## Li1 S1 Sc1 Se1 in P3m1, no. 156
DFT-r2SCAN results
unit cell volume (4 atoms): 84.16 Å³
volume per atom: 21.04 Å³

## LaTi2Be9 in R-3m
DFT-PBE results
cell volume V (hexagonal axes, Z = 3): 427.0 Å³
volume per atom: 11.86 Å³

## Pb2 Rh6 Sn1 Ti3 in Immm, no. 71
DFT-HSE06 results
volume of the conventional unit cell: 377.4 Å³
number of atoms in the cell: 24
volume per atom: 15.73 Å³

## Fe1 O6 Ta1 Ti1 in Ima2, no. 46
r2SCAN+U results
unit cell volume (36 atoms): 435.6 Å³

## S1 Te2 Zr3 in R32, no. 155
PET-OMat-S (machine-learned potential) results
unit cell volume (hexagonal axes): 401.4 Å³
number of formula units Z: 3
volume per atom: 22.30 Å³

## ScTiNi4Al2 in P4/mmm
r2SCAN+rVV10 results
unit cell volume (8 atoms): 103.4 Å³

## Au4 Cr1 in I4/m, no. 87
PET-OMat-S (machine-learned potential) results
unit cell volume (Z = 2): 172.6 Å³

## Ga6P3SbAs2 in Cm
DFT-PBEsol results
cell volume: 532.9 Å³
number of atoms in the cell: 24
volume per atom: 22.20 Å³

## Ba2 Ga3 Pd1 in Pmm2, no. 25
DFT-r2SCAN results
unit-cell volume (Z = 1): 168.1 Å³

## B3 Ba5 F1 O9 in Pnma, no. 62
DFT-HSE06 results
unit cell volume (72 atoms): 1176 Å³

## Zr2TaMn3 in P4/mmm
DFT-PBEsol results
unit cell volume: 89.62 Å³
number of formula units Z: 1

## Cu1 Mg2 Se6 in Pbca, no. 61
r2SCAN+rVV10 results
unit cell volume: 762.8 Å³
number of formula units Z: 4
volume per atom: 21.19 Å³